{"compound": "Y4AsSe3", "space_group": "Pm-3m, cubic", "system": "V_Se (q = 0) defect, selenium chemical potential at its upper limit", "method": "r2SCAN meta-GGA", "unrelaxed formation energy [eV]": 4.42}
{"compound": "CsLaS2", "space_group": "R-3m, rhombohedral", "method": "GGA-PBEsol", "remark": "doubtful", "hole mass (harmonic mean over directions) [m_e]": 0.762}
{"compound": "NaZnF4", "space_group": "P2_1/c, monoclinic", "method": "r2SCAN meta-GGA", "field gradient Vzz (Na) [×10²¹ V/m²]": 1.11, "field gradient's asymmetry (Na)": 0.49, "quadrupole coupling size (Na) [MHz]": 2.80, "highest NQR line (Na) [MHz]": 1.45, "field gradient Vzz (Zn) [×10²¹ V/m²]": -4.02, "field gradient's asymmetry (Zn)": 0.21}
{"compound": "Mg2AgSn2", "space_group": "Cmmm, orthorhombic", "method": "r2SCAN meta-GGA", "states at the Fermi level [per eV per atom]": 0.41}
{"compound": "LaPt3Sb", "space_group": "I4mm", "system": "(100) surface, 6.2 Å film", "method": "r2SCAN meta-GGA", "work function [eV]": 3.80}
{"compound": "RbBa3SbO6", "space_group": "R-3c, rhombohedral", "method": "r2SCAN meta-GGA", "computed band gap [eV]": 3.27}
{"compound": "Lu3Si5 on top of SiGe(100)", "method": "r2SCAN meta-GGA", "interface energy [J/m²]": 0.827}
{"compound": "Ag2AlBS4", "space_group": "I-4, tetragonal", "system": "Ni_Al defect, in the growth regime where the defect forms most readily", "method": "r2SCAN with HSE06 band edges", "formation energy with Fermi level at valence band top (charge +3) [eV]": 0.39, "formation energy with Fermi level at valence band top (charge +2) [eV]": 0.98, "formation energy with Fermi level at valence band top (charge +1) [eV]": -0.01, "formation energy with Fermi level at valence band top (charge 0) [eV]": 0.41, "formation energy with Fermi level at valence band top (charge -1) [eV]": 1.56, "formation energy with Fermi level at valence band top (charge -2) [eV]": 4.19}
{"compound": "CaSc2AlO", "space_group": "P4/mmm, tetragonal", "method": "HSE06 hybrid DFT", "remark": "without LO-TO splitting", "highest zone-center phonon frequency [cm-1]": 461}
{"compound": "BaPbAl4O8", "space_group": "Imm2, orthorhombic", "method": "r2SCAN meta-GGA", "field gradient Vzz (Al) [×10²¹ V/m²]": -0.71, "field gradient's asymmetry (Al)": 0.99, "quadrupole coupling size (Al) [MHz]": 2.52, "highest NQR line (Al) [MHz]": 0.668}
{"compound": "SrPdO3", "space_group": "Cmcm, orthorhombic", "method": "r2SCAN meta-GGA", "bulk over shear modulus": 1.97, "longitudinal sound speed [km/s]": 6.24, "transverse sound speed [km/s]": 3.43, "mean sound speed [km/s]": 3.83, "Debye temperature [K]": 494, "minimum lattice thermal conductivity [W/(m K)]": 1.4}
{"compound": "TiSbO3Cl", "space_group": "C2/m, monoclinic", "method": "r2SCAN+rVV10", "energy above hull [meV/atom]": 29, "cohesive energy [eV/atom]": 5.26, "density [g/cm³]": 4.53, "formation energy with spin-orbit coupling [eV/atom]": -2.323}
{"compound": "Y6WO12", "space_group": "R-3, rhombohedral", "system": "under uniaxial strain of +2% in the [0001] direction, other dimensions fixed", "method": "r2SCAN meta-GGA", "hole mass (harmonic mean over directions) [m_e]": 2.248, "energy relative to the unstrained cell [meV/atom]": 4.043, "uniaxial stress, positive in tension [GPa]": 5.030}
{"compound": "rock-salt SnP", "space_group": "Fm-3m", "method": "r2SCAN meta-GGA", "mean Bader charge (Sn) [e]": 0.92, "mean Bader charge (P) [e]": -0.92}
{"compound": "SrSnSi3O9", "space_group": "P-6c2, hexagonal", "system": "electron carriers", "method": "r2SCAN with spin–orbit coupling", "Seebeck coefficient at 600 K (doping 1e+18 per cm³) [μV/K]": -495, "Seebeck coefficient at 600 K (doping 1e+19 per cm³) [μV/K]": -299, "Seebeck coefficient at 600 K (doping 1e+20 per cm³) [μV/K]": -125}
{"compound": "Li4RhH5", "space_group": "I4/mmm", "measured": "Li4RhH5 (orthorhombic, Cmcm): density = 2.895 g/cm³ (single crystal, X-ray density from unit cell, single-crystal X-ray diffraction)", "method": "r2SCAN meta-GGA", "shear modulus [GPa]": 36.4, "Young's modulus [GPa]": 87.9, "Poisson ratio": 0.21, "density [g/cm³]": 2.73, "hydrostatic bulk modulus [GPa]": 48.5, "universal anisotropy index": 0.42}
{"compound": "B3AlNSb3", "space_group": "R3m, rhombohedral", "method": "rSCAN", "density of states within about 0.2 eV of the Fermi level [states/eV per atom]": 0.241}
{"compound": "Ti4MoIr3", "space_group": "I4/mmm", "system": "on the lattice of Hf4MoIr3", "method": "PET-OMat-S (machine-learned potential)", "bulk modulus [GPa]": 113}
{"compound": "YCrOTe2", "space_group": "C2/m, monoclinic", "system": "temperature: 600 K", "method": "r2SCAN meta-GGA", "median speed (heat carriers along the best direction) [km/s]": 1.6, "median lifetime (heat carriers along the best direction) [ps]": 4.5}
{"compound": "Ti2GaC MAX phase", "method": "r2SCAN meta-GGA", "mean Bader charge (Ti) [e]": 1.52, "mean Bader charge (Ga) [e]": -0.96, "mean Bader charge (C) [e]": -2.07}
{"compound": "NpSbSe4", "space_group": "C2/m, monoclinic", "method": "r2SCAN+rVV10", "formation energy [eV/atom]": -0.82}
{"compound": "Ag3ScSb2S6", "space_group": "R-3, rhombohedral", "method": "r2SCAN+rVV10", "computed band gap [eV]": 1.41}
{"compound": "diamond cubic Si", "system": "(Au_Si–O_i) defect complex", "method": "r2SCAN meta-GGA", "transition level above valence band (+1/0) [eV]": 0.14, "transition level above valence band (0/-1) [eV]": 0.53}
{"compound": "Sr3Cu2O5", "space_group": "Immm, orthorhombic", "method": "r2SCAN meta-GGA", "energy above hull [meV/atom]": 3, "cohesive energy [eV/atom]": 4.90, "density [g/cm³]": 5.59}
{"compound": "SrIn4Sn", "space_group": "P6/mmm, hexagonal", "method": "r2SCAN meta-GGA", "quadrupole coupling size (In) [MHz]": 60.2, "highest NQR line (In) [MHz]": 10.0, "field gradient Vzz (Sn) [×10²¹ V/m²]": -11.3, "field gradient's asymmetry (Sn)": 0.00}
{"compound": "InGaZnO4", "space_group": "P2/m, monoclinic", "system": "(Li_Zn–V_Zn) defect complex, ordered alloy structure", "method": "HSE06 hybrid DFT", "remark": "the host may rearrange around Li_Zn–v_Zn(0); shallow levels aren't counted", "highest stable charge [e]": 0}
{"compound": "Ti3GaN", "space_group": "P4/mbm, tetragonal", "method": "WC", "remark": "doubtful: it includes the strain energy of another functional's geometry", "formation energy [eV/atom]": -1.21}
{"compound": "Pb(001) on LaScO3(100) (orthorhombic perovskite structure)", "method": "r2SCAN+rVV10", "remark": "this method failed a lab check: a work of adhesion's change between two substrates", "work of separation [J/m²]": 0.56, "work of adhesion (at most twice the metal's surface energy) [J/m²]": 0.56, "contact angle [degrees]": 78}
{"compound": "Rh4Pt4Sn", "space_group": "I4/mmm", "method": "r2SCAN meta-GGA", "mean Bader charge (Rh) [e]": 0.01, "mean Bader charge (Pt) [e]": -0.29, "mean Bader charge (Sn) [e]": 1.14}
{"compound": "Sr2LaIn3", "space_group": "Cmmm", "method": "r2SCAN meta-GGA", "interband ε2 (0.5 eV)": 66, "interband ε2 (0.75 eV)": 30, "interband ε2 (1 eV)": 22, "interband ε2 (1.25 eV)": 20, "interband ε2 (1.5 eV)": 24, "interband ε2 (2 eV)": 20}
{"compound": "GaAlBP3", "space_group": "P3m1, trigonal", "system": "at 8 GPa", "method": "rSCAN", "volume [Å³/atom]": 16.4}
{"compound": "ordered Cd0.125Zn0.875Se", "space_group": "F-43m, cubic", "system": "V_Cd defect, in the growth regime where the defect forms most readily", "method": "r2SCAN with HSE06 band edges", "remark": "further charges may be stable", "formation energy with Fermi level at valence band top (charge +4) [eV]": 2.04, "formation energy with Fermi level at valence band top (charge +3) [eV]": 1.45, "formation energy with Fermi level at valence band top (charge +2) [eV]": 1.29, "formation energy with Fermi level at valence band top (charge 0) [eV]": 1.94, "formation energy with Fermi level at valence band top (charge -1) [eV]": 2.24, "formation energy with Fermi level at valence band top (charge -2) [eV]": 3.22}